{"formula": "Li3TaO4", "sg": "P2/c", "xc": "r2SCAN", "elastic constant (C11) [GPa]": 177, "elastic constant (C12) [GPa]": 54.6, "elastic constant (C13) [GPa]": 37.5, "elastic constant (C22) [GPa]": 195, "elastic constant (C23) [GPa]": 47.7, "elastic constant (C33) [GPa]": 271}
{"formula": "LaTiSiO5", "sg": "C2/c", "xc": "r2SCAN+U", "elastic constant (C46) [GPa]": 27.0}
{"formula": "Mn3O5F", "sg": "C2/m", "xc": "r2SCAN+U", "elastic constant (C44) [GPa]": 79.4, "elastic constant (C55) [GPa]": 107, "elastic constant (C66) [GPa]": 71.5, "elastic constant (C15) [GPa]": 13.0, "elastic constant (C25) [GPa]": 45.2, "elastic constant (C35) [GPa]": 2.6}
{"formula": "ZnIr5V4", "sg": "P4/mmm", "xc": "r2SCAN", "elastic constant (C11) [GPa]": 491, "elastic constant (C12) [GPa]": 93.8, "elastic constant (C13) [GPa]": 196, "elastic constant (C33) [GPa]": 380, "elastic constant (C44) [GPa]": 144, "elastic constant (C66) [GPa]": 80.3}